Simulation summary

MgSeO4 (Cmcm, #63), (112)-oriented surface
functional: HSE06, as a correction to r²SCAN+rVV10
remark: about 0.3 eV less on a face of like energy
surface HSE06 ionisation potential (IP): 9.54 eV
surface EA (HSE06): 4.61 eV

Rb2PtTe2 (Immm), (011) surface
functional: HSE06, as a correction to r²SCAN+rVV10
surface HSE06 ionisation potential (IP): 3.64 eV
E_vac − E_CBM (HSE06, most stable face): 1.94 eV